Computed values

F$_2$Li$_4$O (R-3m) by r²SCAN => unit cell volume (hexagonal axes) 186.9 Å³, number of formula units Z 3, volume per atom 8.900 Å³
omega-phase Zr by PET-MAD-S 1.6 (machine-learned potential) => unit cell volume 69.71 Å³, number of atoms in the cell 3
Ag$_2$B$_2$S$_2$SeTe (C2) by HSE => unit cell volume (16 atoms) 296.1 Å³
Cs2NiFeO4 (P-1) by r2SCAN+U => unit cell volume 580.8 Å³, number of formula units Z 4
zinc-blende GaP (F-43m) by GGA-PBE => unit cell volume (8 atoms) 166.6 Å³
Ca$_3$Dy$_2$UN$_6$ (calcium dysprosium uranium nitride) (C2/m) by r²SCAN => unit cell volume 353.8 Å³, number of formula units Z 2
GaInPSb (P3m1) by GGA-PBE => unit cell volume 338.1 Å³, number of formula units Z 3, volume per atom 28.17 Å³
ThSi2-type BaGe$_2$ (I4$_1$/amd) by vdW-DF2 => unit cell volume 382.9 Å³, number of formula units Z 4, volume per atom 31.91 Å³
Sn3Se7 (P-3m1) by r2SCAN+rVV10 => unit cell volume 266.2 Å³, number of atoms in the cell 10
ScGaO$_3$ (scandium gallium oxide) (R32) by SevenNet-l3i5 (machine-learned potential) => unit cell volume (hexagonal axes, 30 atoms) 330.5 Å³, volume per atom 11.02 Å³
FrLuS2 (P63/mmc) by GGA-PBEsol => unit cell volume (Z = 2) 219.2 Å³, volume per atom 27.40 Å³
Ta-Ru compound TaRu (P4/mmm) by r²SCAN => unit cell volume 31.44 Å³, number of atoms in the cell 2
C$_2$SSc$_4$Se (P-6m2) by HSE12 => unit cell volume 125.8 Å³, number of formula units Z 1
GeS2 (I-42d) by r²SCAN => unit cell volume 290.5 Å³, number of atoms in the cell 12
Cd4SSe3 (I-42m) by PET-OMat-S (machine-learned potential) => unit cell volume 462.5 Å³, number of formula units Z 2
AlAsGa$_3$N$_3$ (Cm) by r²SCAN => unit cell volume (16 atoms) 215.7 Å³
GeNi$_2$O$_6$Pb (R3) by r2SCAN+U => unit cell volume (hexagonal axes) 320.7 Å³, number of formula units Z 3
NaPdH (sodium palladium hydride) (P4/mmm) by r²SCAN => unit cell volume 41.58 Å³, number of formula units Z 1, volume per atom 13.86 Å³
PuMn$_2$Si$_2$ (plutonium manganese silicide) (I4/mmm) by DFT-LDA => unit cell volume (10 atoms) 145.5 Å³
Ba$_2$PbUO$_6$ (barium lead uranium oxide) (P2$_1$/c) by r²SCAN => unit cell volume (Z = 2) 353.4 Å³, volume per atom 17.67 Å³
Zr5Ge3 (P63/mcm) by r²SCAN => unit cell volume (Z = 2) 317.8 Å³, volume per atom 19.86 Å³
rock-salt SeSr by GGA-PBE => unit cell volume (Z = 4) 249.6 Å³
AsIn$_5$PSb$_3$ (Imm2) by r²SCAN => unit cell volume 635.8 Å³, number of formula units Z 2
CuGaW$_2$O$_8$ (copper gallium tungsten oxide) (P2) by GGA-PBE => unit cell volume 133.5 Å³, number of formula units Z 1, volume per atom 11.12 Å³
LaYPd$_5$Si$_2$ (lanthanum yttrium palladium silicide) (P4/mmm) by r²SCAN => unit cell volume 160.2 Å³, number of formula units Z 1
B2 ClNa (Pm-3m) by GGA-PBE => unit cell volume 43.14 Å³, number of atoms in the cell 2, volume per atom 21.57 Å³
δ-AuSn (P6$_3$/mmc) by GGA-PBE => unit cell volume 95.28 Å³, number of atoms in the cell 4
MnV$_2$Te$_4$ (manganese vanadium telluride) (Cm) by GGA-PBEsol => unit cell volume 291.3 Å³, number of formula units Z 2
RbBr2I (P4/mmm) by GGA-PBE => unit cell volume 237.3 Å³, number of formula units Z 1
fcc Ti by r²SCAN => unit cell volume 69.34 Å³, number of atoms in the cell 4
AgTaAs$_2$ (silver tantalum arsenide) (R-3m) by PET-OMAD-S (machine-learned potential) => unit cell volume (hexagonal axes, Z = 3) 215.4 Å³
Bi$_4$ClO$_4$Te (Cmmm) by r2SCAN+rVV10 => unit cell volume 392.4 Å³, number of atoms in the cell 20, volume per atom 19.62 Å³